Calculated properties

Mg$_{5}$RuZn$_{6}$ [Cmmm, No. 65] / r2SCAN / shortest Ru–Zn distance: 2.63 Å / shortest Mg–Zn distance: 2.68 Å
Ca$_{4}$Ni$_{4}$Sn$_{3}$ [Cmcm, No. 63] / r2SCAN / shortest Ni–Sn distance: 2.53 Å / shortest Ca–Ni distance: 2.86 Å / shortest Ca–Sn distance: 3.07 Å
ordered K$_{2}$AuSb$_{0.5}$As$_{0.5}$ [Amm2, No. 38] / r²SCAN+rVV10 / shortest Au–As distance: 2.50 Å / shortest Au–Sb distance: 2.65 Å / nearest-neighbour spacing d(K–K): 3.36 Å / shortest K–As distance: 3.40 Å
C$_{6}$H$_{13}$N$_{3}$O$_{9}$S$_{2}$ [P$\bar{1}$, No. 2] / r²SCAN+rVV10 / shortest H–N distance: 1.03 Å / shortest H–O distance: 1.03 Å / shortest C–H distance: 1.08 Å / shortest C–O distance: 1.22 Å / nearest-neighbour spacing d(C–C): 1.38 Å / shortest O–S distance: 1.44 Å
ordered Cs$_{0.5}$Li$_{0.5}$EuO$_{2}$ [Cmcm, No. 63] / r2SCAN / shortest Li–O distance: 1.97 Å / shortest Eu–O distance: 2.29 Å / shortest Cs–O distance: 3.08 Å
ordered LaCuGe$_{0.5}$Si$_{0.5}$ [P$\bar{6}$m2, No. 187] / r2SCAN / shortest Cu–Ge distance: 2.46 Å / shortest Cu–Si distance: 2.46 Å / shortest La–Cu distance: 3.21 Å
NH4CdCl3-type rubidium tin iodide / r²SCAN+rVV10 / shortest Sn–I distance: 2.99 Å / shortest Rb–I distance: 3.78 Å
Sr3CdF8 [I4/mmm] / r2SCAN / shortest Cd–F distance: 2.39 Å / shortest Sr–F distance: 2.49 Å
C$_{8}$H$_{14}$Cl$_{4}$CuN$_{4}$S$_{2}$ [P$\bar{1}$, No. 2] / r²SCAN+rVV10 / shortest Cu–Cl distance: 2.23 Å
Sr$_{2}$GaCmO$_{5}$ [Fmmm, No. 69] / r2SCAN / shortest Ga–O distance: 1.83 Å / nearest-neighbour distance d(Cm–O): 2.30 Å / shortest Sr–O distance: 2.39 Å
BaGeF$_{6}$ (barium hexafluorogermanate) [R$\bar{3}$m, No. 166] / r2SCAN / shortest Ge–F distance: 1.79 Å / shortest Ba–F distance: 2.94 Å
Co$_{5}$Ga$_{7}$Sc [Imm2, No. 44] / r2SCAN / nearest-neighbour spacing d(Co–Co): 2.39 Å / shortest Co–Ga distance: 2.42 Å / shortest Sc–Ga distance: 2.79 Å